When Sr₂AgSi₃ (space group Fmmm, #69) is calculated with r2SCAN, the Bader partial charge averaged over Sr sites is 1.39 e, the Bader partial charge averaged over Ag sites is -0.69 e and the Bader partial charge averaged over Si sites is -0.70 e.

We ran r2SCAN on the (010) surface of CoCu₇ (space group P2₁/m, #11) (3.7 Å thick layer) and found that its surface energy is 1.9 J/m^2.

When ZnMnF4 (space group Pnc2) is calculated with r2SCAN+U, the elastic stiffness constant C44 is 42.9 GPa, the elastic stiffness constant C55 is 23.3 GPa and the elastic stiffness constant C66 is 38.8 GPa.

We ran r2SCAN on Mg₂PtCu₃ (space group R-3m, #166) and found that its 450 nm reflectance is 58 %, its 550 nm reflectance is 62 %, its 633 nm reflectance is 73 % and its 650 nm reflectance is 74 %.

We ran r2SCAN on TiAu₅ (space group Cmmm, #65) (external pressure of 15 GPa) and found that its a-axis lattice constant is 4.079 angstrom, its lattice parameter b is 12.11 angstrom, its lattice parameter c is 3.881 angstrom, its ρ is 17.89 g/cc, its mean NN distance is 2.766 angstrom and its d_min(Ti–first shell) is 2.763 angstrom.

When TiVSi (space group I4/mmm) is calculated with r2SCAN, the rigidity modulus is 57.6 GPa, the E is 155 GPa, the negative ratio of transverse to axial strain is 0.35, the ρ is 4.88 g/cc, the bulk modulus (K) is 167 GPa and the Ranganathan–Ostoja-Starzewski anisotropy index is 23.

We ran r2SCAN on ZrW₂MoN₂ (space group P4mm, #99) and found that its density of states N(E) averaged over approximately EF ± 0.4 eV is 0.566 states/eV per atom.

We ran r2SCAN on Y₃NbRu₄ (space group P4/mmm, #123) and found that its formation energy per atom is -0.4 eV per atom.

When InGaAl₄N₃P₃ (space group Cm, #8) (uniaxial strain ε = -1.5% along [100]) is calculated with r2SCAN, the lowest optical-branch frequency at the BZ center (negative for an imaginary mode) is 97.40 cm⁻¹.

Measurements on unstrained Nb (Im-3m) find a refractive index of 2.83 (at 632.8 nm). When bcc Nb (+0.8% equibiaxial strain in (110)) is calculated with AM05, the reflectance R at λ = 589 nm is 55.59 %, the n(589 nm) is 3.259, the imaginary refractive index (589 nm) is 3.349, the n(193 nm) is 0.716 and the imaginary refractive index (193 nm) is 2.723.

We ran r2SCAN on Lu₄O₄Se₃ (space group Amm2, #38) and found that its electron density-of-states effective mass is 0.75 m0, its electron effective density of states (Nc) at 300 K is 1.6e+19 cm⁻³, its energy separation to the next conduction band is 1.50 eV, its valence-band hole effective mass is 0.59 m0, its hole density-of-states effective mass is 0.82 m0 and its valence-band effective DOS at 300 K is 1.9e+19 cm⁻³.

We ran r2SCAN on Ag₂SnBi (space group P4/mmm, #123) and found that its formation energy per atom is 0.2 eV per atom.

When hexagonal Al₄SiC₄ (uniaxial strain ε = +0.75% along [11-20]) is calculated with r2SCAN, the energy difference ΔE with respect to the unstrained lattice is 0.659 meV/atom and the σ_uniaxial (tensile > 0) is 2.502 GPa.

When Ta₄ZnC₃ (space group P6₃/mmc, #194) is calculated with r2SCAN, the compression modulus is 244 GPa.

We ran r2SCAN+rVV10 on NaAuBr4·2H2O (space group Pnma) and found that its mh* along b is 1.4 m0.

When Y₄Ga₂O (space group I4/mmm, #139) is calculated with r2SCAN, the n(Y 4d) per atom summed over filled states is 1.8, the centroid of the occupied Y 4d PDOS (EF = 0) is -2.31 eV, the n(Ga 4s) per atom summed over filled states is 1.2, the centroid of the occupied Ga 4s PDOS (EF = 0) is -6.18 eV, the n(Ga 4p) per atom summed over filled states is 2.7 and the centroid of the occupied Ga 4p PDOS (EF = 0) is -1.53 eV.

When Se substituting for S (next to 1 Sb) in a sheet of SbS2 (1 in 20) is calculated with HSE06 (remark: doubtful: the cells may differ in a second way, such as a distortion that only some of them made, so their differences needn't come from the stated change), the energy of substitution is 0.0 eV.

We ran r2SCAN on Pr₂Pt₃Si₅ (space group Ibam, #72) and found that its rigidity modulus is 72.9 GPa, its E is 188 GPa, its negative ratio of transverse to axial strain is 0.29, its ρ is 9.41 g/cc, its bulk modulus (K) is 147 GPa and its Ranganathan–Ostoja-Starzewski anisotropy index is 0.15.

When the (20-1) surface of CaBi₂O₄ (space group C2/m, #12) (terminated by BiO over O, from the bulk band edges) is calculated with HSE06, the surface IP is 5.8 eV.

We ran r2SCAN on CaMgCu2Si2 (space group P-3m1) and found that its ρλ along the worst axis is 17.6 ×10⁻¹⁶ Ω m².

When amorphous Hf73Lu27 oxide is calculated with r2SCAN+rVV10 (remark: a learned potential made the glass), the dielectric constant (electronic part) is 4.19 and the static dielectric constant ε0 is 18.1.

We ran r2SCAN on U2C2S (space group C2/c) and found that its magnetic moment on the carbon atom is 0.00 μ_B.

When Cs₆AlAs₃ (space group P2₁/m, #11) is calculated with r2SCAN+rVV10, the average electron effective mass is 0.36 m0.

When p-type carriers in tetragonal Mg₂TiO₄ is calculated with r2SCAN + spin-orbit coupling (remark: The holes are so heavy that they may hop rather than move in bands, which the calculation assumes), the highest power factor normalised by the relaxation time at 300 K is 16 ×10¹⁰ W/(m K² s), the highest power factor normalised by the relaxation time at 600 K is 20 ×10¹⁰ W/(m K² s) and the highest power factor normalised by the relaxation time at 900 K is 21 ×10¹⁰ W/(m K² s).